Computed values

We ran r2SCAN meta-GGA on CaCu₂Si₂ (#139) and found that its plasma energy (a) is 5.6 eV and its plasma energy (c) is 6.6 eV.